DFT results

Interstitial hydrogen (Hᵢ) in BS₂ (boron disulfide) (P2₁/c) was studied in r2SCAN+rVV10 with HSE06 band edges, where its transition level above valence band (+1/0) equals 1.26 eV, its transition level below conduction band (+1/0) equals 2.01 eV, its transition level above valence band (0/-1) equals 1.31 eV and its transition level below conduction band (0/-1) equals 1.96 eV. Within HSE06 hybrid DFT, antisite mercury on the magnesium sublattice (Hg_Mg) in ordered Mg₀.₇₅Hg₀.₂₅Se (P-43m) is found to have a transition level above valence band (+2/0) of 0.24 eV and a transition level below conduction band (+2/0) of 2.09 eV. Scandium incorporated on the zirconium sublattice (Sc_Zr) in Cs₂ZrF₆ (cesium hexafluorozirconate) (P-3m1) was studied in r2SCAN with HSE06 band edges (remark: further charges may be stable), where its transition level above valence band (0/-1) equals 3.52 eV and its transition level below conduction band (0/-1) equals 5.69 eV. Within HSE06 hybrid DFT, Mg on Ga's site next to a vacancy of P in zinc-blende GaP (F-43m) is found to have a transition level above valence band (-2/-3) of 2.22 eV and a transition level below conduction band (-2/-3) of 0.02 eV.